Calculated properties

[r²SCAN] Ba2Cd(HPO4)2(H2PO4)2 [P21/c, No. 14]: elastic tensor component C11 = 99.9 GPa, elastic tensor component C12 = 41.2 GPa, elastic tensor component C13 = 55.8 GPa, elastic tensor component C22 = 64.8 GPa, elastic tensor component C23 = 49.9 GPa, elastic tensor component C33 = 110 GPa
[vdW-DF2] calcium tin sulfide CaSnS3 [Pnma, No. 62]: E_form = -1.15 eV atom⁻¹
[r2SCAN, of the electrons alone, at long wavelengths] CaGeO3 [C2/c, No. 15]: birefringence Δn = 0.087, RI = 1.735
[r2SCAN+rVV10 and r2SCAN] ordered Cd0.5Zn0.5Se [R3m, No. 160]: Fröhlich coupling constant α for electrons = 0.375, polaron binding energy for electrons = 10 meV, conduction-band polaron mass = 0.11 m₀, αh = 0.879, hole polaron stabilization energy = 25 meV, polaron mass for holes = 0.70 m₀
[HSE06] ordered CaCuAs0.5Sb0.5 [P-6m2, No. 187] (remark: without LO-TO splitting): highest phonon wavenumber at q = 0 (without LO–TO splitting) = 237 cm-1
[r²SCAN] Ta-Mo-Be compound TaMo2Be2 [P4/mbm, No. 127]: modulus of elasticity in shear = 158 GPa, Young modulus = 384 GPa
[r²SCAN] rhombohedral Zn2GeO4, Cu_{i} defect (remark: may include the filling of a band): E_bind (single Cu interstitial) = -2.57 eV
[r²SCAN] titanium nickel boride TiNiB3 [Cmcm, No. 63]: orbital-resolved DOS at EF for Ti 3d (eV⁻¹ per Ti atom) = 0.57, orbital-resolved DOS at EF for Ni 3d (eV⁻¹ per Ni atom) = 0.57, orbital-resolved DOS at EF for B 2p (eV⁻¹ per B atom) = 0.13
[r²SCAN] MgPd5Au2 [I4/mmm]: elastic tensor component C11 = 237 GPa, elastic tensor component C12 = 98.4 GPa, elastic tensor component C13 = 143 GPa, elastic tensor component C33 = 201 GPa, elastic tensor component C44 = 75.6 GPa, elastic tensor component C66 = 35.0 GPa
[r2SCAN+rVV10] non-crystalline 62.1HfO2–24.2Al2O3–13.7SiO2 (mol%) (remark: a learned potential made the glass; this method failed its lab check; its conductivities tend to be low): thermal conductivity at room temperature from Allen-Feldman theory = 0.817 W/m·K, 300 K thermal diffusivity = 0.337 mm²/s
[r²SCAN] Sc8As3SeS4 [R-3m, No. 166]: orbital-resolved DOS at EF for Sc 3d (eV⁻¹ per Sc atom) = 0.75, orbital-resolved DOS at EF for As 4s (eV⁻¹ per As atom) = 0.003, orbital-resolved DOS at EF for As 4p (eV⁻¹ per As atom) = 0.081, orbital-resolved DOS at EF for Se 4p (eV⁻¹ per Se atom) = 0.090, orbital-resolved DOS at EF for S 3p (eV⁻¹ per S atom) = 0.052
[r²SCAN] Cr-Pd-Pt compound CrPd2Pt [P4/mmm, No. 123]: magnitude of the Pd quadrupole coupling constant = 60.1 MHz, highest nuclear quadrupole resonance frequency of palladium = 17.0 MHz
[r²SCAN] Cr-Fe-Pd compound CrFe2Pd6 [Fmmm, No. 69]: orbital-resolved DOS at EF for Cr 3d (eV⁻¹ per Cr atom) = 0.69, orbital-resolved DOS at EF for Fe 3d (eV⁻¹ per Fe atom) = 0.79, orbital-resolved DOS at EF for Pd 4d (eV⁻¹ per Pd atom) = 0.33
[r²SCAN] W-Ni-Rh compound WNiRh6 [C2/m, No. 12]: avg. Bader charge (W) = 1.14 e, avg. Bader charge (Ni) = 0.19 e, avg. Bader charge (Rh) = -0.22 e
[r²SCAN] Ba2Pt3 [R-3m]: E_form = -0.77 eV atom⁻¹
[r²SCAN] cesium rubidium chromium hydride Cs2RbCrH6 [Fm-3m, No. 225]: antiferromagnetic-to-paramagnetic transition temperature = 2.1 K, mean-field transition temperature TMF = 3.0 K, paramagnetic Curie temperature θp = -5.0 K, spin wave (SW) bandwidth WSW = 0.69 meV
[r2SCAN+rVV10] orthorhombic Hf3AlN (001) deposited on hexagonal MoSe2 (0001): shortest interfacial contact distance = 2.66 Å, dipole potential step across the interface = -1.09 eV
[PBEsol] nickel silver nitride Ni3AgN [Pm-3m, No. 221], ε_biax = +3% in the (001) plane, all other strains zero: magnetic moment per atom = 0.13 μB/atom
[r2SCAN+U] Ba(VO)2(HSeO3)2(SeO3)2 [P21/c, No. 14]: Ba 5p PDOS per atom integrated over occupied states = 5.9, barium 5p band centre (filled states only, valence band top at zero) = -11.54 eV, V 3d PDOS per atom integrated over occupied states = 3.0, vanadium 3d band centre (filled states only, valence band top at zero) = -3.18 eV, H 1s PDOS per atom integrated over occupied states = 0.3, hydrogen 1s band centre (filled states only, valence band top at zero) = -7.70 eV
[r2SCAN with HSE06 band edges] Zn/BP (001) (remark: this method failed a lab check: a barrier's change between two contacts on one III–V crystal; this method failed a lab check: a barrier's change between two nitrides or other such compounds on Si or Ge): Schottky barrier to the conduction band = 1.17 eV, Schottky barrier to the valence band = 0.78 eV
[MS-PBEl] Nb2AlC MAX phase, [11-20] axis strained by +3.6%, remaining dimensions unchanged: mean density of states in a window of roughly ±0.2 eV centred on EF = 0.403 states/eV per atom
[PBEsol+DMFT] cesium thallium ruthenium bromide CsTlRuBr6 [I-4m2, No. 119]: largest persistent d-electron local moment in the paramagnet = 1.740 μB, highest instantaneous on-site magnetic moment of the d electrons = 2.136 μB
[HSE06 + SOC] strontium gallium arsenide SrGaAs [Pnma, No. 62], hole-type charge carriers: S (300 K, doping 1e+18 cm⁻³) = 37 μV K⁻¹, S (300 K, doping 1e+19 cm⁻³) = 45 μV K⁻¹, S (300 K, doping 1e+20 cm⁻³) = 49 μV K⁻¹, S (300 K, doping 1e+21 cm⁻³) = 11 μV K⁻¹
[r2SCAN+U] CoPtRuO6 [P-31c], at 300 K: median heat-carrier MFP = 33 nm, median vg of heat-carrying phonons = 2.7 km s⁻¹, thermal-conductivity-weighted median phonon lifetime = 11 ps